First-principles data

Al2NbMo (P4/mmm, tetragonal)
functional: r2SCAN+rVV10
cell volume (4 atoms): 63.27 Å³

ZnRuNi6 (P4/mmm, tetragonal)
functional: r²SCAN
cell volume: 90.32 Å³
number of formula units Z: 1

wurtzite GaAs (P63mc)
functional: PBE+D4
cell volume (Z = 2): 90.84 Å³

MgAl (Pmma)
functional: r²SCAN
cell volume: 75.24 Å³
number of atoms in the cell: 4

Y2(CO3)2(C2O4)·2H2O (Cmcm, orthorhombic)
functional: r2SCAN+rVV10
cell volume (Z = 4): 1101 Å³

Ti2NbHf3N6 (C2/m, monoclinic)
functional: GGA-PBEsol
cell volume: 254.2 Å³
number of formula units Z: 2

Cr2NiFe3O8 (C2/m, monoclinic)
functional: PBE+U
cell volume (Z = 4): 613.2 Å³

Zn15SnGe16As8P24 (P1)
functional: r2SCANh
cell volume: 1324 Å³
number of atoms in the cell: 64
volume per atom: 20.68 Å³

Ni7Al (I4/mmm)
functional: HSE
remark: doubtful
cell volume: 176.7 Å³
number of formula units Z: 2

Ga5P3Sb2 (R3m, rhombohedral)
functional: GGA-PBEsol
cell volume (hexagonal axes): 699.8 Å³
number of formula units Z: 3

WMoS3Te (Pm)
functional: r2SCAN+D3(BJ)
cell volume: 119.9 Å³
number of formula units Z: 1

RbCs (P4/mmm, tetragonal)
functional: SCAN
remark: doubtful: it relaxed to a cell whose proportions differ from the given one's by over 8%
cell volume: 213.4 Å³
number of atoms in the cell: 2

CdMg3Se4 (I-42m)
functional: r²SCAN
cell volume: 429.0 Å³
number of atoms in the cell: 16

WTiZrHfSi8 (P2, monoclinic)
functional: GGA-PBE
cell volume: 181.2 Å³
number of formula units Z: 1

CdOHF (P212121, orthorhombic)
functional: r²SCAN
cell volume: 183.4 Å³
number of atoms in the cell: 16

face-centered tetragonal In
functional: HSE
cell volume (2 atoms): 53.28 Å³

A15 V3Sn (Pm-3n)
functional: PBE+D3
cell volume: 117.2 Å³
number of atoms in the cell: 8
volume per atom: 14.65 Å³

Al2SrGe2 (P-3m1, trigonal)
functional: r²SCAN
cell volume (Z = 1): 115.5 Å³

Ni2PtCo2 (I4/mmm, tetragonal)
functional: GGA-PBEsol
cell volume (Z = 2): 114.9 Å³

KCsNH5 (Cm, monoclinic)
functional: SCAN
cell volume: 284.8 Å³
number of formula units Z: 2

TiZnO3 (Pna21, orthorhombic)
functional: r²SCAN
cell volume (20 atoms): 199.7 Å³

beta-Zr
functional: PET-MAD-S 1.6 (machine-learned potential)
cell volume (2 atoms): 46.36 Å³
volume per atom: 23.18 Å³

Rh4Mg8Sr (I4/mmm, tetragonal)
functional: r²SCAN
cell volume (26 atoms): 490.1 Å³

Zn5CuO6 (P3m1, trigonal)
functional: GGA-PBE
cell volume (12 atoms): 146.8 Å³